Computed values

| Compound | Symmetry | Theory | Remark | Result |
|---|---|---|---|---|
| Sc6Co2Ni | Immm | DFT-r2SCAN | - | unit cell volume 668.9 Å³; number of atoms in the cell 36 |
| AlTiCe2O6 | P4/mmm, no. 123 | DFT-PBEsol | - | unit cell volume (Z = 1) 111.5 Å³; volume per atom 11.15 Å³ |
| C30H24N4 | P-1 | r2SCAN+rVV10 | - | unit cell volume 535.3 Å³; number of atoms in the cell 58 |
| Sn2Rh2Sr | P4/nmm, no. 129 | DFT-r2SCAN | - | unit cell volume (Z = 2) 221.6 Å³ |
| Mg2SrCO | P3m1, no. 156 | DFT-PBEsol | - | unit cell volume (5 atoms) 77.39 Å³ |
| MnFeO3H | Pna2_1, no. 33 | r2SCAN+U+rVV10 | - | unit cell volume (48 atoms) 476.2 Å³ |
| Fe2S3 | R-3c, no. 167 | DFT-r2SCAN | - | unit cell volume (hexagonal axes) 410.5 Å³; number of formula units Z 6; volume per atom 13.68 Å³ |
| GaCd2AgO4 | C2, no. 5 | DFT-r2SCAN | - | unit cell volume (16 atoms) 240.7 Å³ |
| BeCo8LaSi4 | I4/mcm, no. 140 | DFT-r2SCAN | - | unit cell volume (56 atoms) 677.0 Å³; volume per atom 12.09 Å³ |
| TaScO4 | Pnc2, no. 30 | DFT-PBEsol | - | unit cell volume (Z = 2) 139.2 Å³; volume per atom 11.60 Å³ |
| Hf2Mn2Al3 | P6/mmm | DFT-PBEsol | not the ground state | unit cell volume (7 atoms) 110.2 Å³; volume per atom 15.74 Å³ |
| Ho4Ba3O9 | P-6, no. 174 | DFT-r2SCAN | - | unit cell volume (16 atoms) 274.7 Å³ |
| FeLi2O3 | C2/m, no. 12 | r2SCANh | - | unit cell volume (24 atoms) 203.0 Å³ |
| Ga2AlIn3Se6 | Cm, no. 8 | PBE+D3(BJ) | - | unit cell volume 581.3 Å³; number of atoms in the cell 24 |
| Pt8Y7As5 | P4/mmm, no. 123 | DFT-r2SCAN | - | unit cell volume (Z = 1) 405.6 Å³ |
| wolframite-type WMgO4 | P2/c, no. 13 | DFT-r2SCAN | - | unit cell volume (12 atoms) 131.1 Å³; volume per atom 10.93 Å³ |
| hcp Ru | P6_3/mmc, no. 194 | DFT (LDA) | - | unit cell volume 26.17 Å³; number of atoms in the cell 2 |
| YTe | P-6m2, no. 187 | DFT-PBEsol | - | unit cell volume 56.43 Å³; number of atoms in the cell 2 |
| PdNi | Pm-3m, no. 221 | DFT-PBE | - | unit cell volume (2 atoms) 26.64 Å³ |
| Hf2WTiO8 | Immm | SevenNet-l3i5 (machine-learned potential) | - | unit cell volume 292.4 Å³; number of formula units Z 2; volume per atom 12.18 Å³ |
| AgIrMoW | Pmm2, no. 25 | DFT (LDA) | - | unit cell volume (4 atoms) 59.50 Å³ |
| SnCdNaCsS4 | I-4, no. 82 | DFT-HSE06 | - | unit cell volume 468.7 Å³; number of atoms in the cell 16 |
| CsHTe·H2O | P1, no. 1 | DFT-r2SCAN | - | unit cell volume (Z = 1) 144.2 Å³ |
| CrV | C2/c, no. 15 | DFT-HSE06 | - | unit cell volume 95.92 Å³; number of atoms in the cell 8 |